Calculations on MoCoSi (Pnma) with DFT-r2SCAN yield a unit-cell volume of 149.4 Å³, a number of formula units Z of 4 and a volume per atom of 12.45 Å³. With DFT-PBEsol, we obtain for Ti5AlPb2 (I4/mcm) a unit-cell volume (32 atoms) of 579.0 Å³. With PET-MAD-S 1.6 (machine-learned potential), we obtain for CdBeF4 (Cmmm) a unit-cell volume (Z = 2) of 133.0 Å³. With DFT (LDA), we obtain for Hg2STe (P3m1) a unit-cell volume of 116.7 Å³ and a number of formula units Z of 1. With DFT-PBEsol, we obtain for ScTi2InC (P4/mmm) a unit-cell volume (Z = 1) of 79.23 Å³ and a volume per atom of 15.85 Å³. Calculations on Sr2Ir (I4/mcm) with DFT-PBE yield a unit-cell volume of 364.3 Å³ and a number of atoms in the cell of 12. With DFT (LDA), we obtain for CaReH9 (P6_3/mmc) a unit-cell volume (22 atoms) of 168.3 Å³. With SevenNet-l3i5 (machine-learned potential), we obtain for ZnTiCSe (R3m) a unit-cell volume (hexagonal axes, 12 atoms) of 228.9 Å³. Calculations on FeIn2Se4 (R3m) with r2SCAN+rVV10 yield a unit-cell volume (hexagonal axes, Z = 3) of 546.4 Å³ and a volume per atom of 26.02 Å³. Calculations on Ca2Si (Fm-3m) with vdW-DF3-opt1 yield a unit-cell volume (12 atoms) of 355.0 Å³. With DFT-PBEsol, we obtain for PbHgSSe (R3m) a unit-cell volume (hexagonal axes, 12 atoms) of 289.6 Å³. Calculations on CNS2F5 (P-1) with r2SCAN+rVV10 yield a unit-cell volume (18 atoms) of 259.6 Å³. With SevenNet-0 (machine-learned potential), we obtain for Ca2CoZnO2Se2 (P3m1) (remark: not the ground state) a unit-cell volume of 154.1 Å³, a number of atoms in the cell of 8 and a volume per atom of 19.26 Å³. Calculations on Co7ZnSi16 (Fm-3m) with DFT-r2SCAN yield a unit-cell volume (96 atoms) of 1229 Å³ and a volume per atom of 12.80 Å³. Calculations on Cu2InGaO4 (C2/m) with DFT-r2SCAN yield a unit-cell volume of 196.3 Å³ and a number of atoms in the cell of 16. Calculations on HfMo2CN2 (I4mm) with DFT-HSE06 yield a unit-cell volume (Z = 2) of 130.7 Å³. Calculations on Sc3Se4 (C2/m) with r2SCAN+rVV10 yield a unit-cell volume (Z = 2) of 316.0 Å³. Calculations on HfZrTiNi4AsP3 (Pm) with SevenNet-0 (machine-learned potential) yield a unit-cell volume (Z = 1) of 161.1 Å³. With vdW-DF-cx, we obtain for LiW6Se8 (R-3) a unit-cell volume (hexagonal axes) of 911.6 Å³, a number of formula units Z of 3 and a volume per atom of 20.26 Å³. Calculations on RuCd2 (I4/mcm) with optB86b-vdW yield a unit-cell volume (Z = 4) of 229.2 Å³ and a volume per atom of 19.10 Å³. With DFT-r2SCAN, we obtain for Y4MgGe3 (P-31m) a unit-cell volume of 384.5 Å³ and a number of formula units Z of 2. Calculations on CaSiCl6 (R-3) with DFT-PBEsol yield a unit-cell volume (hexagonal axes, 24 atoms) of 553.9 Å³. Calculations on LiGdSi (P-62m) with DFT-PBE yield a unit-cell volume of 185.5 Å³ and a number of formula units Z of 3. With DFT-PBEsol, we obtain for Cd2Zn3S3Se2 (Imm2) a unit-cell volume (20 atoms) of 450.9 Å³. Calculations on VPd2Zn (P4/mmm) with WC yield a unit-cell volume (Z = 1) of 55.00 Å³. Calculations on alpha-quartz-type GaAsO4 (P3121) with SevenNet-0+D3(BJ) (machine-learned potential) yield a unit-cell volume (18 atoms) of 249.0 Å³. Calculations on TaO2F (P4_2/mmc) with DFT-PBE yield a unit-cell volume of 122.9 Å³, a number of formula units Z of 2 and a volume per atom of 15.36 Å³. Calculations on Cd4AgAl3 (P4/mmm) with vdW-DF3-opt1 yield a unit-cell volume of 152.8 Å³ and a number of atoms in the cell of 8. Calculations on TaW3S4Se4 (Imm2) with HSE06+D3(BJ) yield a unit-cell volume (Z = 2) of 437.7 Å³. Calculations on Ga2AlAs2Sb (P3m1) with PET-MAD-S 1.6 (machine-learned potential) yield a unit-cell volume of 148.9 Å³ and a number of formula units Z of 1. Calculations on MgZn2InGaO6 (Pm) with DFT-PBEsol yield a unit-cell volume (Z = 2) of 261.6 Å³ and a volume per atom of 11.89 Å³. Calculations on Y7Cu3Te12 (P1) with r2SCAN+rVV10 yield a unit-cell volume of 677.2 Å³ and a number of formula units Z of 1.